Computed values

compound & symmetry & theory & result \\
\hline
tetragonal CuBe$_2$GaTe$_4$ & I$\bar{4}$ & r²SCAN & volume of the unit cell (Z = 2) 397.8 Å³; volume per atom 24.86 Å³ \\
cubic Sr$_3$NiO & Pm$\bar{3}$m & r²SCAN+rVV10 & volume of the unit cell (Z = 1) 127.3 Å³; volume per atom 25.46 Å³ \\
tetragonal Co$_2$RhAl & P4/mmm & r²SCAN-L & volume of the unit cell 49.76 Å³; number of atoms in the cell 4 \\
SrInAlF6 & P312 & r²SCAN & volume of the unit cell (Z = 1) 157.7 Å³ \\
trigonal Cr$_2$In$_2$C & P$\bar{3}$m1 & r²SCAN & volume of the unit cell (5 atoms) 77.25 Å³ \\
V2Be3Ge & P63/mmc & r²SCAN & volume of the unit cell (12 atoms) 125.9 Å³ \\
AlGa3Te10 & P1 & PET-OMAD-S+D3(BJ) (machine-learned potential) & volume of the unit cell (14 atoms) 394.9 Å³ \\
monoclinic chromium(III) vanadate & P2/c & r²SCAN+U & volume of the unit cell (12 atoms) 115.3 Å³ \\